Ca2Mg3Au2In (space group No. 8) by r2SCAN => resistivity–mean free path product along the worst axis 25.1 ×10⁻¹⁶ Ω m²